First-principles data

Compound	Symmetry	Theory	Result
sodium aluminum hexafluoride	P-31c	DFT (PBEsol)	PBEsol orientation-averaged coefficient of linear thermal expansion α at 300 K in the full quasiharmonic approximation 30.3 ppm/°C; fraction of the positive thermal expansion canceled by negative-Grüneisen modes at 300 K (PBEsol) 5 %
Sr2TiTaO6	I4/m	PBEsol, fully quasi-harmonic	PBEsol orientation-averaged coefficient of linear thermal expansion α at 300 K in the full quasiharmonic approximation 10.7 ppm/°C
Ca5Ga3	I4/mcm	DFT (PBEsol)	PBEsol orientation-averaged coefficient of linear thermal expansion α at 300 K in the full quasiharmonic approximation 20.3 ppm/°C; fraction of the positive thermal expansion canceled by negative-Grüneisen modes at 300 K (PBEsol) 0.0 %; adiabatic dT/dP at T = 300 K (DFT-PBEsol) 11.5 K/GPa
TbRu2CP	Cmcm	DFT (PBEsol)	PBEsol orientation-averaged coefficient of linear thermal expansion α at 300 K in the full quasiharmonic approximation 7.0 ppm/°C; absolute value of the mean linear thermal expansion coefficient at 300 K (PBEsol) 6.7 ppm/°C
orthorhombic molybdenum nickel boride	-	DFT (PBEsol)	PBEsol orientation-averaged coefficient of linear thermal expansion α at 300 K in the full quasiharmonic approximation 6.0 ppm/°C; fraction of the positive thermal expansion canceled by negative-Grüneisen modes at 300 K (PBEsol) 0.0 %
BaPd4Ge12	Im-3	DFT (PBEsol)	PBEsol orientation-averaged coefficient of linear thermal expansion α at 300 K in the full quasiharmonic approximation 11.1 ppm/°C; fraction of the positive thermal expansion canceled by negative-Grüneisen modes at 300 K (PBEsol) 9 %